Simulation summary

Pd4AcH6 [P1, #1]
functional: r²SCAN
average net Bader charge per Ac atom: 1.95 e
average net Bader charge per Pd atom: -0.15 e
average net Bader charge per H atom: -0.22 e

SnZr2O6 [P-31m, #162]
functional: B3LYP
remark: without LO-TO splitting
top zone-centre optical mode: 694 1/cm

H2SeO4 [P212121]
functional: r2SCAN+rVV10
slope of E_g versus pressure: -15.1 meV/GPa
calculated ∂E_g/∂(ln V): 0.30 eV
calculated direct band gap deformation potential ∂E_g,dir/∂ln V: 0.15 eV
hydrostatic bulk modulus: 19.7 GPa

PtBaGeO6 [P312, #149]
functional: r2SCAN + SOC
remark: may be wrong, to judge by measurements
MAE per unit volume: -47.3 MJ/m³
E_MAE: -39 meV per magnetic atom

hexagonal perovskite NiRbCl3, (11-20) facet, outermost layer Cl, subsurface RbNiCl, from the bulk band edges
functional: HSE
surface electron affinity (EA): 3.4 eV

Cd4Zn2SeTe5 [P3m1, #156], (0001) plane strained biaxially by +1.5%
functional: r²SCAN
frequency of the lowest Γ-point optical mode (negative values denote imaginary frequencies): 20.88 1/cm

Ti3MoCo3Al [P-6m2]
functional: vdW-DF3-opt1
near-Fermi-level density of states (DOS, window half-width ≈ 0.2 eV): 1.003 states/eV per atom

GaAlAu2Ba [Pmm2, #25], (1+1) SL
functional: r²SCAN
Al–neighbour distance averaged over the 4 closest atoms: 2.646 Å

Co2La4Sr [P-1, #2]
functional: r²SCAN
density: 5.25 g/cm^3

Sc4Bi2N [I4/mmm]
functional: r²SCAN
absolute value of the nuclear quadrupole coupling constant of nitrogen: 0.723 MHz
max. NQR freq. (N): 0.543 MHz

ThLiNSe [R-3m, #166]
functional: GGA-PBEsol
calculated band gap: 1.6 eV

AlSr2O4 [I4/mmm, #139]
functional: r²SCAN
remark: may be too low, without LO-TO splitting
maximum phonon frequency: 665 1/cm